We ran r²SCAN+U on MgTaV2O6 (space group P1) and found that its vibrational entropy S_vib at T = 50 K is 7 J/(mol K), its vibrational entropy S_vib at T = 100 K is 32 J/(mol K), its vibrational entropy S_vib at T = 200 K is 102 J/(mol K), its vibrational entropy S_vib at T = 298 K is 169 J/(mol K), its vibrational entropy S_vib at T = 600 K is 317 J/(mol K) and its vibrational entropy S_vib at T = 1000 K is 439 J/(mol K).
We ran r²SCAN+rVV10 on C4H5FO2 (space group P21/c) and found that its vibrational entropy S_vib at T = 50 K is 23 J/(mol K), its vibrational entropy S_vib at T = 100 K is 58 J/(mol K), its vibrational entropy S_vib at T = 200 K is 113 J/(mol K), its vibrational entropy S_vib at T = 298 K is 156 J/(mol K), its vibrational entropy S_vib at T = 600 K is 266 J/(mol K) and its vibrational entropy S_vib at T = 1000 K is 376 J/(mol K).
When Bi4Si3O12 (space group I-43d, no. 220) is calculated with r2SCAN, the vibrational entropy S_vib at T = 50 K is 44 J/(mol K), the vibrational entropy S_vib at T = 100 K is 129 J/(mol K), the vibrational entropy S_vib at T = 200 K is 283 J/(mol K), the vibrational entropy S_vib at T = 298 K is 408 J/(mol K), the vibrational entropy S_vib at T = 600 K is 680 J/(mol K) and the vibrational entropy S_vib at T = 1000 K is 906 J/(mol K).
We ran r2SCAN on titanite-type CaSi2O5 and found that its vibrational entropy S_vib at T = 50 K is 2.4 J/(mol K), its vibrational entropy S_vib at T = 100 K is 15.2 J/(mol K), its vibrational entropy S_vib at T = 200 K is 56.0 J/(mol K), its vibrational entropy S_vib at T = 298 K is 99.2 J/(mol K), its vibrational entropy S_vib at T = 600 K is 205.6 J/(mol K) and its vibrational entropy S_vib at T = 1000 K is 299.2 J/(mol K).
When Sr2YAgSe4 (space group P2/m) is calculated with r²SCAN+rVV10, the vibrational entropy S_vib at T = 50 K is 62.4 J/(mol K), the vibrational entropy S_vib at T = 100 K is 150.4 J/(mol K), the vibrational entropy S_vib at T = 200 K is 271.2 J/(mol K), the vibrational entropy S_vib at T = 298 K is 347.2 J/(mol K), the vibrational entropy S_vib at T = 600 K is 484.8 J/(mol K) and the vibrational entropy S_vib at T = 1000 K is 586.4 J/(mol K).
When the sodium manganese oxide Na14Mn2O9 (space group P-3, no. 147) is calculated with r²SCAN+U, the vibrational entropy S_vib at T = 50 K is 28 J/(mol K), the vibrational entropy S_vib at T = 100 K is 138 J/(mol K), the vibrational entropy S_vib at T = 200 K is 398 J/(mol K), the vibrational entropy S_vib at T = 298 K is 600 J/(mol K), the vibrational entropy S_vib at T = 600 K is 1005 J/(mol K) and the vibrational entropy S_vib at T = 1000 K is 1318 J/(mol K).
When TaOI2 (space group C2/m, no. 12) is calculated with r²SCAN+rVV10, the vibrational entropy S_vib at T = 50 K is 21.2 J/(mol K), the vibrational entropy S_vib at T = 100 K is 55.6 J/(mol K), the vibrational entropy S_vib at T = 200 K is 108.0 J/(mol K), the vibrational entropy S_vib at T = 298 K is 142.8 J/(mol K), the vibrational entropy S_vib at T = 600 K is 208.8 J/(mol K) and the vibrational entropy S_vib at T = 1000 K is 258.8 J/(mol K).
In the lab, Pb2O(SO4) (C2/m) shows a standard entropy of 48.7 cal/(mol K) (298 K). We ran r2SCAN on lanarkite (Pb2O(SO4)) and found that its vibrational entropy S_vib at T = 50 K is 40.0 J/(mol K), its vibrational entropy S_vib at T = 100 K is 92.8 J/(mol K), its vibrational entropy S_vib at T = 200 K is 167.2 J/(mol K), its vibrational entropy S_vib at T = 298 K is 220.8 J/(mol K), its vibrational entropy S_vib at T = 600 K is 336.0 J/(mol K) and its vibrational entropy S_vib at T = 1000 K is 431.2 J/(mol K).
We ran r2SCAN on AgRu(PO4)2 (space group C2/m, no. 12) and found that its vibrational entropy S_vib at T = 50 K is 20 J/(mol K), its vibrational entropy S_vib at T = 100 K is 60 J/(mol K), its vibrational entropy S_vib at T = 200 K is 143 J/(mol K), its vibrational entropy S_vib at T = 298 K is 214 J/(mol K), its vibrational entropy S_vib at T = 600 K is 377 J/(mol K) and its vibrational entropy S_vib at T = 1000 K is 517 J/(mol K).
When ZnSiTeO6 (space group P-31c, no. 163) is calculated with r2SCAN, the vibrational entropy S_vib at T = 50 K is 6.3 J/(mol K), the vibrational entropy S_vib at T = 100 K is 28.8 J/(mol K), the vibrational entropy S_vib at T = 200 K is 81.9 J/(mol K), the vibrational entropy S_vib at T = 298 K is 133.2 J/(mol K), the vibrational entropy S_vib at T = 600 K is 258.3 J/(mol K) and the vibrational entropy S_vib at T = 1000 K is 365.4 J/(mol K).
We ran r²SCAN+rVV10 on wurtz-stannite AgCd2GaSe4 (space group Pmn21, no. 31) and found that its vibrational entropy S_vib at T = 50 K is 67.2 J/(mol K), its vibrational entropy S_vib at T = 100 K is 147.2 J/(mol K), its vibrational entropy S_vib at T = 200 K is 262.4 J/(mol K), its vibrational entropy S_vib at T = 298 K is 336.8 J/(mol K), its vibrational entropy S_vib at T = 600 K is 473.6 J/(mol K) and its vibrational entropy S_vib at T = 1000 K is 574.4 J/(mol K).
When K2C2O4 (space group Pbam, no. 55) is calculated with r2SCAN, the vibrational entropy S_vib at T = 50 K is 18.4 J/(mol K), the vibrational entropy S_vib at T = 100 K is 62.4 J/(mol K), the vibrational entropy S_vib at T = 200 K is 132.0 J/(mol K), the vibrational entropy S_vib at T = 298 K is 182.4 J/(mol K), the vibrational entropy S_vib at T = 600 K is 288.8 J/(mol K) and the vibrational entropy S_vib at T = 1000 K is 379.2 J/(mol K).
When BiO(NO3) (space group Pcca, no. 54) is calculated with r²SCAN+rVV10, the vibrational entropy S_vib at T = 50 K is 17.4 J/(mol K), the vibrational entropy S_vib at T = 100 K is 48.0 J/(mol K), the vibrational entropy S_vib at T = 200 K is 98.4 J/(mol K), the vibrational entropy S_vib at T = 298 K is 136.2 J/(mol K), the vibrational entropy S_vib at T = 600 K is 217.8 J/(mol K) and the vibrational entropy S_vib at T = 1000 K is 286.8 J/(mol K).
In the lab, Co2SiO4 (Pnma) shows a standard entropy of 142.6 J/(mol K) (olivine, 298 K). We ran r²SCAN+U on olivine Co2SiO4 and found that its vibrational entropy S_vib at T = 50 K is 4.9 J/(mol K), its vibrational entropy S_vib at T = 100 K is 24.5 J/(mol K), its vibrational entropy S_vib at T = 200 K is 74.2 J/(mol K), its vibrational entropy S_vib at T = 298 K is 119.0 J/(mol K), its vibrational entropy S_vib at T = 600 K is 218.4 J/(mol K) and its vibrational entropy S_vib at T = 1000 K is 301.7 J/(mol K).
Measurements on CaAl4O7 (C2/c) find a standard entropy of 177.9 J/(mol K) (298 K). When grossite (CaAl4O7) is calculated with r2SCAN, the vibrational entropy S_vib at T = 50 K is 6 J/(mol K), the vibrational entropy S_vib at T = 100 K is 30 J/(mol K), the vibrational entropy S_vib at T = 200 K is 101 J/(mol K), the vibrational entropy S_vib at T = 298 K is 170 J/(mol K), the vibrational entropy S_vib at T = 600 K is 336 J/(mol K) and the vibrational entropy S_vib at T = 1000 K is 476 J/(mol K).
When Na2Co(SeO4)2·2H2O (space group P-1) is calculated with r²SCAN+U, the vibrational entropy S_vib at T = 50 K is 28 J/(mol K), the vibrational entropy S_vib at T = 100 K is 97 J/(mol K), the vibrational entropy S_vib at T = 200 K is 232 J/(mol K), the vibrational entropy S_vib at T = 298 K is 344 J/(mol K), the vibrational entropy S_vib at T = 600 K is 589 J/(mol K) and the vibrational entropy S_vib at T = 1000 K is 796 J/(mol K).
We ran r²SCAN+U on CoFeGe2O6 (space group C2/c, no. 15) and found that its vibrational entropy S_vib at T = 50 K is 9 J/(mol K), its vibrational entropy S_vib at T = 100 K is 41 J/(mol K), its vibrational entropy S_vib at T = 200 K is 117 J/(mol K), its vibrational entropy S_vib at T = 298 K is 184 J/(mol K), its vibrational entropy S_vib at T = 600 K is 331 J/(mol K) and its vibrational entropy S_vib at T = 1000 K is 451 J/(mol K).
We ran r²SCAN+rVV10 on the barium hafnium arsenide Ba4HfAs4 (space group P42/nmc, no. 137) and found that its vibrational entropy S_vib at T = 50 K is 77.4 J/(mol K), its vibrational entropy S_vib at T = 100 K is 183.6 J/(mol K), its vibrational entropy S_vib at T = 200 K is 322.2 J/(mol K), its vibrational entropy S_vib at T = 298 K is 407.7 J/(mol K), its vibrational entropy S_vib at T = 600 K is 562.5 J/(mol K) and its vibrational entropy S_vib at T = 1000 K is 676.8 J/(mol K).
Experimentally, CrSi2 (P6222) has a standard entropy of 58.6 J/(mol K) (298 K). When C40 CrSi2 (space group P6222) is calculated with r2SCAN, the vibrational entropy S_vib at T = 50 K is 0.6 J/(mol K), the vibrational entropy S_vib at T = 100 K is 6.3 J/(mol K), the vibrational entropy S_vib at T = 200 K is 28.8 J/(mol K), the vibrational entropy S_vib at T = 298 K is 50.4 J/(mol K), the vibrational entropy S_vib at T = 600 K is 96.9 J/(mol K) and the vibrational entropy S_vib at T = 1000 K is 133.5 J/(mol K).
When Sr6CaSn(BO3)6 (space group R-3, no. 148) is calculated with r2SCAN, the vibrational entropy S_vib at T = 50 K is 45 J/(mol K), the vibrational entropy S_vib at T = 100 K is 166 J/(mol K), the vibrational entropy S_vib at T = 200 K is 410 J/(mol K), the vibrational entropy S_vib at T = 298 K is 608 J/(mol K), the vibrational entropy S_vib at T = 600 K is 1043 J/(mol K) and the vibrational entropy S_vib at T = 1000 K is 1411 J/(mol K).
We ran r2SCAN on Zr3Pd4Bi4 intermetallic (space group I-42m, no. 121) and found that its vibrational entropy S_vib at T = 50 K is 58 J/(mol K), its vibrational entropy S_vib at T = 100 K is 168 J/(mol K), its vibrational entropy S_vib at T = 200 K is 329 J/(mol K), its vibrational entropy S_vib at T = 298 K is 432 J/(mol K), its vibrational entropy S_vib at T = 600 K is 620 J/(mol K) and its vibrational entropy S_vib at T = 1000 K is 760 J/(mol K).
When antifluorite K2Se is calculated with r²SCAN+rVV10, the vibrational entropy S_vib at T = 50 K is 20.4 J/(mol K), the vibrational entropy S_vib at T = 100 K is 55.5 J/(mol K), the vibrational entropy S_vib at T = 200 K is 101.7 J/(mol K), the vibrational entropy S_vib at T = 298 K is 130.5 J/(mol K), the vibrational entropy S_vib at T = 600 K is 182.4 J/(mol K) and the vibrational entropy S_vib at T = 1000 K is 220.5 J/(mol K).
We ran r²SCAN+U on the manganese scandium vanadium oxide MnSc2VO6 (space group P1, no. 1) and found that its vibrational entropy S_vib at T = 50 K is 6 J/(mol K), its vibrational entropy S_vib at T = 100 K is 32 J/(mol K), its vibrational entropy S_vib at T = 200 K is 105 J/(mol K), its vibrational entropy S_vib at T = 298 K is 174 J/(mol K), its vibrational entropy S_vib at T = 600 K is 324 J/(mol K) and its vibrational entropy S_vib at T = 1000 K is 446 J/(mol K).
We ran r2SCAN on SrGaPO (space group P63mc, no. 186) and found that its vibrational entropy S_vib at T = 50 K is 9.6 J/(mol K), its vibrational entropy S_vib at T = 100 K is 32.4 J/(mol K), its vibrational entropy S_vib at T = 200 K is 74.8 J/(mol K), its vibrational entropy S_vib at T = 298 K is 107.2 J/(mol K), its vibrational entropy S_vib at T = 600 K is 171.6 J/(mol K) and its vibrational entropy S_vib at T = 1000 K is 221.6 J/(mol K).